First-principles data

Crystal; Symmetry; Theory; Unit cell volume (hexagonal axes, 30 atoms) [Å³]; Volume per atom [Å³]
Li2AgCrCl6; R3; r2SCAN+U; 608.7; 20.29